Computed values

MgCd<sub>2</sub>ZnTe<sub>4</sub> (space group #38); SG4; unit cell volume: 517.4 Å³; number of formula units Z: 2
Mg<sub>6</sub>TeS<sub>5</sub> (space group #8); rVV10; volume of the unit cell: 615.6 Å³; number of atoms in the cell: 24
TiZrSnSe<sub>6</sub> (space group #146); rVV10; conventional cell volume (hexagonal axes, Z = 3): 686.6 Å³
CaMg (space group #221); LDA; unit cell volume: 57.44 Å³; number of atoms in the cell: 2